First-principles data

r2SCAN+rVV10 gives C9H8ClN9O6 (P-1) a calculated Eg of 1.74 eV.

r²SCAN predicts that CoNi4Be2Bi (P4/nmm, tetragonal) has a calculated Eg of 0.00 eV.

HSE gives Rb4CeAc3S8 (R-3m, rhombohedral) a calculated Eg of 3.32 eV.

HSE gives Si2BAsO8 (P-4) a calculated Eg of 5.86 eV.

r²SCAN predicts that Cs5Ac2F12 (C2/m) has a calculated Eg of 0.00 eV.

HISS predicts that MoRu3 (Pmm2, orthorhombic) has a calculated Eg of 0.00 eV.

HSE predicts that KLiMgBr4 (P2_1/m, monoclinic) has a calculated Eg of 5.19 eV.

MS0 gives RbAuF4 (P4/mmm) (at 10 GPa) a calculated Eg of 0.00 eV.